Computed values

Within DFT-r2SCAN, Os$_2$B$_3$ (P6$_3$/mmc) is found to have an average volume per atom of 9.6 Å3/atom.